First-principles data

r2SCAN run on Y2Zn3Ga5 (Ibam) finished: principal component of the electric field gradient at the yttrium site = 3.63 ×10²¹ V/m², EFG asymmetry (Y) = 0.03
r2SCAN run on Mg3Cu2Ga3 (Cmcm) finished: 3d orbital population per Cu atom (occupied states) = 9.7, copper 3d band centre (filled states only, Fermi level at zero) = -3.68 eV, 4s orbital population per Ga atom (occupied states) = 1.5, gallium 4s band centre (filled states only, Fermi level at zero) = -6.48 eV, 4p orbital population per Ga atom (occupied states) = 3.0, gallium 4p band centre (filled states only, Fermi level at zero) = -2.99 eV
HSE06+D3(BJ) run on Hf2ZrSn2S10 (Cm), 2D sheet, 2 monolayers finished: computed E_gap = 1.62 eV
r2SCAN run on CaIr3P2 (C2/m) finished: lightness (L*) = 74, colour parameter a* = 0.00, b* coordinate in CIELAB colour space = 0.00, colour coordinate C* (CIELAB) = 0.00